Simulation summary

| compound | symmetry | functional | remark | result |
|---|---|---|---|---|
| Sn₂Si₃Ge₅ | #44 | GFN1-xTB (tight binding) | - | cell volume V (20 atoms) 496.9 Å³; volume per atom 24.84 Å³ |
| PrNi5 | P6/mmm | HSEsol | - | cell volume V 81.84 Å³; number of atoms in the cell 6 |
| Y₃SiN | #63 | r²SCAN | - | cell volume V (Z = 4) 420.0 Å³; volume per atom 21.00 Å³ |
| Y₄NbN₅ | #79 | PET-OMAD-S (machine-learned potential) | doubtful | cell volume V (20 atoms) 264.5 Å³ |
| Be₂CuGaS₄ | #121 | GGA-PBEsol | - | cell volume V (Z = 2) 258.4 Å³; volume per atom 16.15 Å³ |
| WMo₃Ru₄ | #187 | GGA-PBEsol | - | cell volume V 114.9 Å³; number of formula units Z 1 |
| BaMgMnO4 | I4mm | GGA-PBEsol | doubtful: it relaxed to a cell whose proportions differ from the given one's by over 8% | cell volume V 183.3 Å³; number of formula units Z 2 |
| TiVPt₆ | #123 | r²SCAN | - | cell volume V (8 atoms) 119.8 Å³ |